Calculated properties

## Sc3PTe2 [C2/c]
r²SCAN results
small-sphere absorption in water over the 400–700 nm range: 11 μm²/μm³
small-sphere absorption in water over the 700–1350 nm range: 14 μm²/μm³

## LiSrLaF6 [P-6]
HSE06 results
calculated bandgap energy: 9.5 eV

## Y2SiCrO8 [I-4], at 6 GPa
revPBE0 results
calculated bandgap energy: 2.8 eV

## Sc4RuAu3 [P4/mmm], 99Ru Mössbauer spectrum
r²SCAN results
Ru isomer shift relative to Ru metal: -0.12 mm/s
Ru Mössbauer quadrupole coupling constant e²qQ: 0.39 mm/s
electric field gradient (EFG) Vzz at ruthenium nuclei: 5.04 ×10²¹ V/m²
asymmetry parameter of the electric field gradient at Ru: 0.00

## La4Ru2Sn [Cc]
r²SCAN results
DOS(EF): 0.32 per eV per atom

## ceria (CeO2) [Fm-3m], holes
r2SCAN + spin-orbit coupling results
absolute Seebeck coefficient S(T = 900 K) at doping level N = 1e+18 cm⁻³: 900 uV/K
absolute Seebeck coefficient S(T = 900 K) at doping level N = 1e+19 cm⁻³: 702 uV/K
absolute Seebeck coefficient S(T = 900 K) at doping level N = 1e+20 cm⁻³: 504 uV/K
absolute Seebeck coefficient S(T = 900 K) at doping level N = 1e+21 cm⁻³: 307 uV/K

## C24H44N2O4 [P-1, no. 2]
r2SCAN+rVV10 results
ΔHf: -0.3 eV atom⁻¹

## Ti2FeCo2 [Immm], +1% uniaxial strain along [001]
PBEsol+DMFT results
long-time d-shell moment in the paramagnet (maximum over sites): 1.063 μ_B
largest instantaneous d-electron local moment: 2.017 μ_B
m*/m_band: 1.896

## Sr2ZrGeO6 [Fm-3m, no. 225]
r2SCAN shifted to the HSE06 gap results
energy at which direct absorption first reaches 10 per micrometre: 6.68 eV
absorption coefficient at 589 nm from direct transitions: 0.00 per μm
ideal solar cell efficiency η (thickness L = 0.5 μm, direct absorption): 0.0 %

## Ba3SnO (111) on an Ag3PS4 (010) substrate
r2SCAN+rVV10 with HSE06 band edges results
remark: this method failed a lab check: a barrier's change between two metals on one substrate
electron barrier height: 0.82 eV
hole barrier height: 1.47 eV

## ordered CdTe0.5Se0.5 [P-4m2, no. 115], point defect Te_Cd
DD-RSH-CAM results
remark: further charges may be stable
double donor level (+2/+1) above Ev: 0.36 eV
double donor level (+2/+1) below Ec: 1.40 eV
donor level (+1/0) above Ev: 0.71 eV
donor level (+1/0) below Ec: 1.05 eV

## film of NiAl (110) on OsB2 (210)
r2SCAN+rVV10 results
W_sep: 3.02 J m⁻²
effective work of adhesion min(W_sep, 2γ_metal): 3.02 J m⁻²
Young–Dupré contact angle: 59 degrees
interfacial distance: 1.31 Å

## Cs2Mo3O9(SeO3) [P6_3, no. 173], at 600 K
r²SCAN results
frequency below which phonons contribute 50% of κL: 62 1/cm
frequency below which phonons contribute 90% of κL: 679 1/cm

## TiMoNiCo5 [Pmm2, no. 25]
r²SCAN results
remark: doubtful
average DOS within approximately ±0.2 eV of the Fermi level: 0.849 states/eV per atom
spin polarization near EF: -39.86 %
largest single-site spin moment (m_max): 1.589 μ_B

## LiClO4·H2O [C2/c, no. 15]
r²SCAN results
high-frequency dielectric constant: 2.27
phonon contribution to the static permittivity: 3.65
index of refraction: 1.51
linear birefringence: 0.030
below-gap reflectance: 0.041
electronic polarizability αe: 6.44 Å³ per formula unit

## SrAg2As2 [P4/nmm]
r²SCAN results
electric field gradient (EFG) Vzz at strontium nuclei: 1.74 ×10²¹ V/m²
asymmetry parameter of the electric field gradient at Sr: 0.00
Sr quadrupolar coupling constant CQ (absolute value): 12.8 MHz
highest pure quadrupole resonance frequency of strontium: 2.14 MHz

## CdTiCl6 [R-3, no. 148]
PBEsol results
minimum optical phonon frequency ω_min at the Γ point (imaginary modes negative): 56.91 1/cm
photon energy at which the absorption coefficient reaches 10 μm⁻¹: 2.086 eV
reflectance at 589 nm: 32.58 %
index of refraction n for 589 nm light: 3.572
extinction coefficient at 589 nm: 0.538
index of refraction n for 193 nm light: 1.369

## U2NpO6 [P-3m1]
r2SCAN+U results
calculated bandgap energy: 0.5 eV

## Y2Cu3Zn4 [Fmmm]
r²SCAN results
reflectivity (450 nm): 69 %
reflectivity (550 nm): 68 %
reflectivity (633 nm): 70 %
reflectivity (650 nm): 70 %

## Zr3SiC [Cmcm, no. 63]
r²SCAN results
temperature coefficient of resistivity at room temperature: 0.40 % per K
electrical resistivity at 77 K: 3.6 μΩ cm
ρ_wire (8 nm, 300 K, best of three axes): 26 μΩ cm
electronic mean free path λ at room temperature weighted by contribution to the current: 4.9 nm
Drude relaxation time at room temperature: 11 fs
electron thermal conductivity ke at room temperature (WF law): 23 W/(m·K)

## amorphous Bi22.4W11O66.6
r2SCAN+rVV10 results
remark: a learned potential made the glass; the cells have voids
site-averaged Bi Born charge: 4.23 e
site-averaged O Born charge: -2.29 e
site-averaged W Born charge: 5.21 e

## Mg2ZnTe3 [Cc, no. 9], holes
HSE06 + spin-orbit coupling results
peak relaxation-time-normalized power factor at room temperature: 7.4 ×10¹⁰ W/(m K² s)
peak relaxation-time-normalized power factor at 600 K: 20 ×10¹⁰ W/(m K² s)
peak relaxation-time-normalized power factor at 900 K: 33 ×10¹⁰ W/(m K² s)

## PbTe3 [P4/mmm], interstitial C
r2SCAN+rVV10 results
C binding energy (one added atom): -3.34 eV
ΔV_rel(C_i): 90.6 Å^3
change in total magnetization of the cell upon insertion of one C atom: 0.00 μ_B

## ordered Sr0.5Ca0.5Cu2O2 [I-4m2, no. 119]
PBEsol results
calculated bandgap energy: 1.5 eV